With WC, we obtain for InGeTe₂ (Imma, No. 74) (remark: doubtful: it includes the strain energy of another functional's geometry) an energy relative to the R-3m order of 1.365 meV/atom.